{"formula": "thallium strontium bismuth sulfide TlSr2BiS4", "sg": "Cmmm", "xc": "HSE06", "calculated band gap [eV]": 1.1}
{"formula": "potassium magnesium hydride KMgH3", "sg": "Pm-3m", "xc": "SCAN", "lowest optical phonon at the zone centre (negative if imaginary) [cm⁻¹]": 184.0}
{"formula": "Zr2WO6F2", "sg": "Cmm2", "xc": "HSE06", "calculated band gap [eV]": 3.9}
{"formula": "ordered In0.5Sc0.25Al0.25N", "sg": "Cm", "xc": "PET-MAD-S 1.6 (machine-learned potential)", "volume [Å³ per atom]": 14}
{"formula": "AlB2-type LuSi2", "xc": "r2SCAN, from the optical spectrum", "plasma energy of the free electrons [eV]": 7.37}
{"formula": "ordered Hf0.5Zr0.5Fe2", "sg": "P-6m2", "xc": "PBEsol", "density of states within about 0.4 eV of the Fermi level [states/eV per atom]": 0.994, "spin polarisation near the Fermi level [%]": -7.92, "largest spin moment on one atom [μB]": 1.676}
{"formula": "ordered Ga0.5Al0.5", "sg": "Cmcm", "xc": "r2SCAN", "density [g/cm³]": 4.79, "cohesive energy [eV/atom]": 3.16, "states at Fermi level [per eV per atom]": 0.351}
{"formula": "lanthanum nickel iodide La2Ni2I", "sg": "C2/m", "xc": "r2SCAN", "formation energy [eV per atom]": -0.8}
{"formula": "NaBH4", "sg": "R3", "xc": "r2SCAN", "bulk modulus [GPa]": 14, "experiment": "NaBH4 (Fm-3m): bulk modulus = 15 GPa"}
{"formula": "GdIrSn intermetallic", "sg": "P-62m", "xc": "r2SCAN+rVV10", "formation energy [eV per atom]": -0.9}
{"formula": "lutetium indium sulfide LuInS3", "sg": "R-3", "case": "phosphorus-on-sulfur substitution", "xc": "r2SCAN, against HSE06's band edges", "defect's donor level, below the conduction-band bottom [eV]": 1.41, "defect's acceptor level, above the valence-band top [eV]": 1.38, "defect's deepest level, from the nearer band edge [eV]": 1.38}
{"formula": "B3 ZnO", "xc": "r2SCAN", "mean electron effective mass [electron masses]": 0.18, "experiment": "ZnO (hexagonal, P63mc): electron mass = 0.27 m_e (300 K)"}
{"formula": "Cs4MnS4", "sg": "Immm", "xc": "r2SCAN+rVV10", "net magnetic moment [μB per atom]": 0.0}
{"formula": "Sc3AlO6", "sg": "R3", "xc": "HSEsol", "calculated band gap [eV]": 6.1}
{"formula": "Ag2CuAl", "sg": "P3m1", "xc": "EAM (force field)", "lowest optical phonon at the zone centre (negative if imaginary) [cm⁻¹]": 52.55}
{"formula": "cesium silver gallium fluoride Cs2AgGaF6", "sg": "P-3m1", "xc": "r2SCAN+rVV10", "formation energy [eV per atom]": -2.7}